{"compound": "Ti2ZrHfGe8", "space_group": "Pmm2", "system": "1 + 1 superlattice", "method": "DFT (r2SCAN)", "E_f [eV/atom]": -0.48}
{"compound": "TiHf3O8", "space_group": "P-43m", "system": "F incorporated on the O sublattice (3-fold site), 1 in 16", "method": "TM", "total spin magnetic moment of the cell [Bohr magnetons]": 1, "largest local spin magnetic moment μ_spin [Bohr magnetons]": 0.462}
{"compound": "AlScCl6", "system": "nanosheet, +1.5% biaxial strain in its plane", "method": "DFT (r2SCAN)", "valence band maximum below the vacuum level [eV]": 8.48}
{"compound": "IrRu3Y2(10-10) slab", "space_group": "P6_3/mmc", "system": "terminated by Y2Ru over 2 Ru", "method": "DFT (r2SCAN)", "mean in-plane tensile surface stress [N/m]": 3.8}
{"compound": "FeNiGe4", "space_group": "I4/mcm", "method": "r2SCAN + spin-orbit coupling", "magnetocrystalline anisotropy K [MJ/m³]": 0.51, "magnetocrystalline anisotropy (MCA) [meV per magnetic atom]": 0.27}
{"compound": "Ag2SnSe3", "space_group": "Cmc21", "method": "r2SCAN+rVV10", "effective mass of electrons [m_0]": 0.06}
{"compound": "ZnMg2O3", "space_group": "Cmc2_1", "system": "antisite Mg on the Zn sublattice, in the growth that favours it most", "method": "r2SCAN with HSE06 band edges", "formation energy at the VBM for charge state 0 [eV]": 0.16}
{"compound": "Zn7P10", "space_group": "Fdd2", "method": "r2SCAN + spin-orbit coupling", "valence-band spin splitting Δv [meV]": 0.00, "conduction band spin-splitting energy [meV]": 0.00}
{"compound": "MgCd3S4", "space_group": "I-42m", "method": "hybrid DFT (HSE06)", "cell volume per atom [Å3/atom]": 24.8}
{"compound": "Sc6CS5", "space_group": "C2/m", "method": "DFT (r2SCAN)", "shortest Sc–C bond length [Å]": 2.32, "shortest Sc–S bond length [Å]": 2.58}
{"compound": "V2Mg3O8", "space_group": "R-3m", "system": "at 600 K", "method": "DFT (r2SCAN)", "median free path ℓ of the phonons that carry heat [nm]": 13, "median group velocity vg of the heat carriers [km s⁻¹]": 4.1, "median lifetime of heat-carrying phonons [ps]": 3.0}
{"compound": "Pt2HfS2Se4", "space_group": "C2/m", "method": "r2SCAN+D3(BJ)", "hole effective mass (harmonic mean over directions) [m_0]": 0.845}
{"compound": "ZrCuKS3", "space_group": "Cmcm", "method": "HSE06 + spin-orbit coupling", "ratio of a-axis electrical conductivity to relaxation time at 900 K without doping [×10¹⁸ per Ω m s]": 0.0033, "conductivity-to-relaxation-time ratio (undoped, c direction, 900 K) [×10¹⁸ per Ω m s]": 0.00071}
{"compound": "Na2HgF6", "space_group": "Fm-3m", "method": "DFT (PBEsol)", "DOS near EF (about ±0.2 eV) [states/eV per atom]": 0.756}
{"compound": "In3AgRh2La3", "space_group": "P-62m", "method": "DFT (r2SCAN)", "number of 5d electrons per lanthanum atom in filled states": 2.1, "La 5d-band center vs. EF (occupied states) [eV]": -2.15, "number of 4f electrons per lanthanum atom in filled states": 0.2, "La 4f-band center vs. EF (occupied states) [eV]": -1.47, "number of 4d electrons per rhodium atom in filled states": 8.4, "Rh 4d-band center vs. EF (occupied states) [eV]": -2.08}
{"compound": "PaPSe", "space_group": "I4/mmm", "method": "DFT (r2SCAN)", "mean Bader atomic volume of protactinium [Å^3]": 19.2, "mean Bader atomic volume of phosphorus [Å^3]": 18.9, "mean Bader atomic volume of selenium [Å^3]": 25.8}
{"compound": "Rb2HfO3", "space_group": "P21", "system": "gap: HSE06, wavelength: 470, thickness: 500", "method": "r2SCAN with independent particles and HSE06's gap, where absorption reaches 1 per μm", "remark": "0.70 eV above the gap", "threshold energy hν for an absorption coefficient of 1 per micron [eV]": 5.22}
{"compound": "CdLaCsBr6", "space_group": "P-31c", "method": "r2SCAN+rVV10", "shortest Cd–Br bond length [Å]": 2.79, "shortest La–Br bond length [Å]": 2.95, "shortest Cs–Br bond length [Å]": 3.56}
{"compound": "WMoRb2Cl12", "space_group": "R-3m", "method": "optPBE-vdW", "net magnetic moment μ [μB per atom]": 0.12}
{"compound": "Al3PdLa3Si2", "space_group": "P-62m", "method": "DFT (r2SCAN)", "bulk modulus B [GPa]": 77}
{"compound": "GaAuMg2Se4", "space_group": "I-42m", "system": "at 6 GPa", "method": "MN15", "cell volume per atom [Å3/atom]": 23.2}
{"compound": "GaCu2BSe4", "space_group": "I-4", "method": "DFT (r2SCAN)", "hole effective mass (harmonic mean over directions) [m_0]": 0.423}
{"compound": "Au6Sr2Ba", "space_group": "P6/mmm", "method": "DFT (r2SCAN)", "electric field gradient Vzz at Ba [×10²¹ V/m²]": 1.38, "EFG asymmetry parameter η at the Ba site": 0.00, "magnitude of CQ(Ba) [MHz]": 7.86, "highest NQR transition frequency for Ba [MHz]": 3.93, "electric field gradient Vzz at Sr [×10²¹ V/m²]": -0.71, "EFG asymmetry parameter η at the Sr site": 0.00}
{"compound": "CuLiSiS3", "space_group": "P2_1", "method": "r2SCAN+rVV10", "cell volume per atom [Å3/atom]": 18.2}
{"compound": "KNaGeO3", "space_group": "Pna21", "system": "neutral Ge vacancy, 48-atom cell", "method": "PBE0", "theoretical energy separation between the highest filled and lowest empty states [eV]": 2.706, "total spin magnetic moment of the cell [Bohr magnetons]": 2, "largest local spin magnetic moment μ_spin [Bohr magnetons]": 0.760}
{"compound": "Zn3Co3Mn2", "space_group": "Pmmm", "method": "DFT (r2SCAN)", "maximum ρλ over the transport axes [×10⁻¹⁶ Ω m²]": 18.6, "spin polarization P of the electric current [%]": 76}
{"compound": "Cs4Ge3Br10", "space_group": "I4/mmm", "method": "r2SCAN+rVV10", "hull distance [meV per atom]": 8, "cohesion energy [eV/atom]": 3.10, "mass per unit volume [g/cc]": 4.31}
{"compound": "Zn10LaBa", "space_group": "Pmmm", "method": "DFT (r2SCAN)", "λ at the reflectance dip [nm]": 660, "reflectivity at the dip [%]": 60}
{"compound": "2H-AlAuO2(10-11) slab", "system": "terminated by O over Au (out of AuO) and Al, from the bulk band edges", "method": "hybrid DFT (HSE06)", "conduction band minimum below the vacuum level [eV]": 4.07}
{"compound": "W2Mo2Te5SSe2", "space_group": "Pm", "method": "r2SCAN+rVV10", "E_f [eV/atom]": -0.39}
{"compound": "Zn6PtRhBa2", "space_group": "Fm-3m", "method": "DFT (r2SCAN)", "Drude plasma energy ħΩ_p [eV]": 3.38, "square root of the mean-square Fermi velocity [×10⁵ m/s]": 6.86, "electrical resistivity times electron MFP [×10⁻¹⁶ Ω m²]": 31.7}
{"compound": "Sn3HgSbP(10-1) slab", "space_group": "P2_1/m", "system": "terminated by Hg over Sn", "method": "r2SCAN+rVV10", "mean in-plane tensile surface stress [N/m]": -0.5}